Computed values

Formula & Space group & Functional & Remark & net magnetisation [μB per formula unit] \\
\hline
MnHfBr$_6$ & R-3 & r2SCAN+rVV10 & another spin order may be lower & 5.00 \\
Ir$_6$O & P-3m1 & r²SCAN & - & 0.00 \\
MgGa2S4 & R-3m & HSE06+D3 & - & 0.00 \\
ThB12 & Fm-3m & r²SCAN & - & 0.00 \\
FeCo2In4 & I4/mmm & GGA-PBEsol & doubtful & 0.15 \\
matlockite PbClF & - & r²SCAN & - & 0.00 \\
CdP$_2$ & I4$_1$22 & r2SCANh & - & 0.00 \\
ErMg$_5$Rh$_6$ & Cmmm & r²SCAN & 4f moments left out & 0.00 \\
YSc$_2$Se$_3$ & P-3m1 & GGA-PBEsol & - & 0.00 \\
ThSCl$_2$ & Pnma & r2SCAN+D4 & - & 0.00 \\
delafossite AgRhO$_2$ & R-3m & r2SCAN+rVV10 & - & 0.00 \\
Pm3Nb2N6 & I4/mmm & r²SCAN & 4f moments left out & 0.00 \\
FeSi-type RuSi & - & r2SCANh & - & 0.00 \\
Fr2TlCoF6 & Immm & r2SCAN+U & - & 0.00 \\
Mg$_2$Si$_5$N$_8$ & P2$_1$ & r²SCAN & - & 0.00 \\
Ir$_3$Co$_4$ & Imm2 & r²SCAN & not the ground state & 8.28 \\